Calculated properties

r²SCAN run on AgBa5In4 (space group P4/mmm, no. 123) finished: unit-cell volume = 378.3 Å³, number of formula units Z = 1
r²SCAN run on AgLaO2 (space group R-3m, no. 166) finished: unit-cell volume (hexagonal axes) = 233.3 Å³, number of atoms in the cell = 12
PET-MAD-S 1.6 (machine-learned potential) run on RbLiAgF6 (space group P-31c) finished: unit-cell volume = 299.4 Å³, number of formula units Z = 2
HSE run on Pb4S3Se2Zn (space group R3m, no. 160) finished: unit-cell volume (hexagonal axes) = 781.2 Å³, number of atoms in the cell = 30